Computed values

r²SCAN gives Ga2 Ni3 Te2 (R-3m, rhombohedral) a principal EFG component Vzz at the Ni site of -4.05 ×10²¹ V/m², a nickel electric field gradient (EFG) asymmetry parameter of 0.75, an absolute value of the nuclear quadrupole coupling constant of nickel of 15.9 MHz and a highest NQR transition frequency for Ni of 8.64 MHz.

r²SCAN gives Hf5 Mo1 Zn4 (P4/mmm, tetragonal) a cell volume per atom of 17.9 Å^3/atom.

r²SCAN with HSE06 band edges predicts that selenium on the oxygen site in Bi2 O2 Se3 Sr2 (C2/m, monoclinic) (growth conditions giving the lowest defect formation energy) (remark: further charges may be stable) has a ΔHf (EF = E_VBM + Eg/2) of 1.83 eV.

r²SCAN+rVV10 predicts that Mn1 Se1 Te1 Zn1 (R3m, rhombohedral) has a calculated band gap Eg of 1.88 eV.

PBEsol predicts that AgCd2GaTe4 (I-42m) has a wavenumber of the lowest-lying optical phonon at the Brillouin zone centre (negative if imaginary) of 32.35 cm-1.

r²SCAN predicts that As1 Mg1 Zr1 (P4/nmm, tetragonal) has an interband ε2 at 3 eV of 17 and an interband ε2 at 5 eV of 11.

LDA gives Bi1 Cu1 Sn1 (F-43m, cubic) a cell volume per atom of 23.0 Å^3/atom.

r²SCAN gives Al2 Cu2 Pt1 Rh1 Ti2 (P-4m2, tetragonal) a Drude plasma frequency of 3.04 eV, an RMS Fermi velocity of 2.67 ×10⁵ m/s, a ρ0 × λ of 14.8 ×10⁻¹⁶ Ω m², a ħω_p,min of 3.00 eV, a maximum Drude plasma frequency of 3.06 eV and a ρλ product along the best axis of 14.3 ×10⁻¹⁶ Ω m².